Calculated properties

When Fddd TiGe2(010) on P3121 AlPO4(0001) is calculated with r²SCAN+rVV10 with HSE06 band edges (remark: this method failed a lab check: a barrier's change between two metals on one substrate), the electron barrier is 3.47 eV and the hole barrier is 4.37 eV. When NbIr in contact with InGaP₂(110) is calculated with r²SCAN with HSE06 band edges (remark: this method failed its lab check), the electron barrier is 0.46 eV and the hole barrier is 1.27 eV. We ran r²SCAN+rVV10 with HSE06 band edges on Im-3m W(110) on P-3m1 SnS2(0001) (remark: this method failed a lab check: a barrier's change between two metals on one substrate) and found that its electron barrier is 0.75 eV and its hole barrier is 1.53 eV. We ran r²SCAN+rVV10 with HSE06 band edges on Ir(111) on ZnO(10−10) (wurtzite structure) and found that its electron barrier is 0.56 eV. In experiments on Ir on ZnO, the Schottky barrier for electrons is 0.64 eV ((000-1) face, low-defect crystal, remote oxygen plasma, air-exposed, ideality factor 1.36, I-V).